{"compound": "TiWO4", "space_group": "I-4m2", "method": "MS2", "volume of the unit cell (Z = 2) [Å³]": 131.0}